DFT results

(11-20) LaY<sub>4</sub>Se<sub>5</sub> surface in R-3m, film 4.0 angstroms in thickness
functional: HSE06
computed band gap: 0.00 eV

AsIO<sub>5</sub> in Cc
functional: r2SCAN
average volume of arsenic atoms by Bader partitioning: 8.1 Å^3
average volume of iodine atoms by Bader partitioning: 14.5 Å^3
average volume of oxygen atoms by Bader partitioning: 16.7 Å^3

(0 1 1) BaUTiO<sub>6</sub> surface in P2<sub>1</sub>/c, top layer O, then O and Ba, from the bulk band edges
functional: HSE06
E<sub>vac</sub> − E<sub>VBM</sub>: 6.70 eV

Sr-celsian (SrAl<sub>2</sub>Si<sub>2</sub>O<sub>8</sub>) in C2/c
functional: r2SCAN
effective mass of holes at 29° to the a-axis: 6.7 m_0
hole effective mass m<sub>h</sub>* at 29° from the (001) normal: 21 m_0
hole effective mass along [010]: 26 m_0